orthorhombic selenium monobromide (space group Aea2) by rev-vdW-DF2 (remark: doubtful) → cell volume 456.9 Å³, number of formula units Z 8
rhombohedral AgAsSeS (space group R3m) by GGA-PBEsol → volume of the unit cell (hexagonal axes, 12 atoms) 232.2 Å³, volume per atom 19.35 Å³
triclinic CsCrAs₂O₇ (space group P1̄) by PBE+U → cell volume 353.3 Å³, number of formula units Z 2
orthorhombic Al₂BiSbO₈ (space group Immm) by MACE-MPA-0 (machine-learned potential) → cell volume V (24 atoms) 267.4 Å³
hexagonal VWPd₆ (space group P6̄m2) by r2SCAN meta-GGA → unit-cell volume 117.8 Å³, number of formula units Z 1
monoclinic BaZnIn (space group C2/m) by GGA-PBEsol → unit cell volume 331.7 Å³, number of formula units Z 4
tetragonal BaMnSb (space group P4/nmm) by GGA-PBEsol (remark: not the ground state) → volume of the conventional unit cell 169.3 Å³, number of formula units Z 2
rhombohedral Pt₄Ag (space group R3̄m) by r2SCAN meta-GGA → volume of the unit cell (hexagonal axes, 15 atoms) 233.6 Å³
orthorhombic Ti₃Sn by AM05 → unit cell volume (Z = 4) 276.6 Å³
Cs2CuF6 (space group Fm-3m) by GGA-PBE → unit cell volume (36 atoms) 758.6 Å³
MgGa2Se2S2 (space group C2) by r2SCAN meta-GGA → unit cell volume (14 atoms) 330.1 Å³
monoclinic Ga₂AlN₃ (space group Cm) by GGA-PBEsol → unit-cell volume (24 atoms) 265.5 Å³
Ag2ZnGeTe4 (space group I-42m) by GGA-PBEsol → unit-cell volume (16 atoms) 475.6 Å³, volume per atom 29.73 Å³
orthorhombic K₂PdBi₂ (space group Cmcm) by GGA-PBE → unit-cell volume 682.8 Å³, number of formula units Z 4
tetragonal YHfN₂ (space group I4₁/amd) by r2SCAN meta-GGA → unit cell volume (Z = 4) 206.6 Å³
tetragonal Np₂Rh₂Sn (space group P4/mbm) by GGA-PBE → cell volume V 209.2 Å³, number of atoms in the cell 10, volume per atom 20.92 Å³
tetragonal Sr₃BiS₄ (space group I4/mmm) by r2SCAN+rVV10 → volume of the unit cell 430.6 Å³, number of formula units Z 2, volume per atom 26.91 Å³
tetragonal Hf₅Nb₇TeS₅ (space group P4mm) by r2SCAN meta-GGA → unit cell volume (Z = 1) 336.6 Å³
orthorhombic tellurium dioxide (space group Pmc2₁) by PET-MAD-S 1.6+D3(BJ) (machine-learned potential) → unit cell volume 360.7 Å³, number of atoms in the cell 24
C15 NaPt2 (space group Fd-3m) by AM05 → volume of the unit cell (Z = 8) 417.1 Å³
trigonal CsScGeBr₆ (space group P312) by PET-OMat-S (machine-learned potential) → volume of the unit cell (Z = 1) 364.6 Å³, volume per atom 40.51 Å³
orthorhombic CoCu (space group Cmmm) by MACE-MPA-0 (machine-learned potential) → unit-cell volume 46.30 Å³, number of formula units Z 2
Cs2Pt (space group P63/mmc) by r2SCAN meta-GGA → cell volume V 228.0 Å³, number of atoms in the cell 6
orthorhombic SrCaGe (space group Pnma) by HSE06 hybrid DFT → unit cell volume (Z = 4) 370.8 Å³, volume per atom 30.90 Å³
φ-AgIn2 (space group I4/mcm) by MACE-MPA-0 (machine-learned potential) → cell volume V (12 atoms) 279.5 Å³
tetragonal Zn₄O₃S (space group I4̄2m) by r2SCAN+D3(BJ) → volume of the unit cell (Z = 2) 212.1 Å³
hexagonal BiAuTe₂ (space group P6₃/mmc) by r2SCAN+rVV10 → cell volume V (8 atoms) 306.2 Å³
tetragonal Zr₄AgZn (space group P4/mmm) by r2SCAN meta-GGA → conventional cell volume 124.9 Å³, number of atoms in the cell 6
orthorhombic Cu₂CdPbS₂Se₂ (space group Fmm2) by HISS → volume of the unit cell (Z = 4) 749.5 Å³
GeC2N4 (space group Pn-3m) by DFT-LDA → conventional cell volume (Z = 2) 319.5 Å³, volume per atom 22.82 Å³
monoclinic LaAlN₂ (space group P2₁/c) by r2SCAN meta-GGA → cell volume (16 atoms) 235.8 Å³
monoclinic C₁₈H₉Cl₂F₃N₄O (space group P2₁) by r2SCAN+rVV10 → volume of the conventional unit cell (74 atoms) 839.9 Å³